Computed values

| Formula | Space group | Functional | Result |
|---|---|---|---|
| In3Ga2B2P7 | R3m, No. 160 | DFT-PBEsol | cell volume V (hexagonal axes) 829.5 Å³; number of atoms in the cell 42 |
| Ni2Cu3Al2 | C2/m, No. 12 | DFT-r2SCAN | cell volume V 164.0 Å³; number of atoms in the cell 14; volume per atom 11.71 Å³ |
| MgZnSe2 | Fd-3m, No. 227 | DFT-PBEsol | cell volume V (64 atoms) 1234 Å³; volume per atom 19.29 Å³ |
| YAgSb | F-43m, No. 216 | r2SCAN+rVV10 | cell volume V (12 atoms) 300.6 Å³ |